First-principles data

According to r2SCAN meta-GGA, In3PTe2 (R3m) has a net moment of 0.00 μB/formula unit.
According to r2SCAN meta-GGA, AlAs (Pbam) has a net moment of 0.00 μB/formula unit.
According to DFT-LDA, NiCoS$_2$ (P-4m2) has a net moment of 0.00 μB/formula unit.
At the rev-vdW-DF2 level, siderite (FeCO$_3$) (remark: in its own antiferromagnetic order) shows a net moment of 0.00 μB/formula unit.
According to HSE06+D3, AsSO$_4$F$_3$ (P2$_1$2$_1$2$_1$) has a net moment of 0.00 μB/formula unit.
According to r2SCAN meta-GGA, Eu$_2$AlO$_3$N (I4mm) has a net moment of 12.00 μB/formula unit.
At the r2SCAN+rVV10 level, rhombohedral NaSc2AsS2 (R-3m) shows a net moment of 0.00 μB/formula unit.
According to r2SCAN+rVV10, Pr$_3$RhTe$_4$ (Cc) (remark: 4f moments left out) has a net moment of 0.00 μB/formula unit.
At the r2SCAN meta-GGA level, Sc$_2$Ge$_2$O$_7$ (P4$_1$2$_1$2) shows a net moment of 0.00 μB/formula unit.
According to r2SCAN meta-GGA, La$_2$CuGaSi (Cmcm) has a net moment of 0.00 μB/formula unit.
At the DFT (PBEsol) level, K$_2$NiBr$_4$ (I4/mmm) shows a net moment of 0.49 μB/formula unit.
According to HSE06 hybrid DFT, double perovskite Ba$_2$YSbO$_6$ has a net moment of 0.00 μB/formula unit.
At the r2SCAN meta-GGA level, Ag$_2$PO$_3$F (C2/c) shows a net moment of 0.00 μB/formula unit.
According to r2SCAN+SOC, Nb$_2$MoIrO$_8$ (Imm2) (remark: another spin order may be lower) has a net moment of 1.00 μB/formula unit.
At the r2SCAN meta-GGA level, Zn$_3$MnVN$_4$ (C2) (remark: the magnetic order is undecided) shows a net moment of 0.00 μB/formula unit.
According to r2SCAN meta-GGA, TaFe4Au (F-43m) has a net moment of 9.00 μB/formula unit.
At the r2SCAN+rVV10 level, NaTlBi$_2$S$_4$ (C2/m) shows a net moment of 0.00 μB/formula unit.
At the r2SCAN meta-GGA level, WReSe$_4$ (P-6m2) (remark: another spin order may be lower) shows a net moment of 1.00 μB/formula unit.
At the r2SCAN meta-GGA level, Mg$_3$HfTi$_5$O$_3$N$_6$ (I4mm) shows a net moment of 0.00 μB/formula unit.
According to r2SCAN meta-GGA, ZnSeS (P213) has a net moment of 0.00 μB/formula unit.
According to r2SCAN0, Ti$_2$AlC MAX phase has a net moment of 0.23 μB/formula unit.
At the EV93 level, YHf2Co3 (P4/mmm) (remark: doubtful) shows a net moment of 2.11 μB/formula unit.
At the DFT-LDA level, Co$_5$Ag$_3$ (Cmmm) (remark: another spin order may be lower) shows a net moment of 8.19 μB/formula unit.
According to r2SCAN+rVV10, Rb$_2$Ba$_5$F$_{12}$ (R-3m) has a net moment of 0.00 μB/formula unit.